According to DFT (PBE), CoZrHfP (P21/m, #11) has a unit-cell volume (8 atoms) of 131.5 Å³. According to rev-vdW-DF2, Cu2ClI (Amm2, #38) has a unit-cell volume of 165.1 Å³ and a number of formula units Z of 2.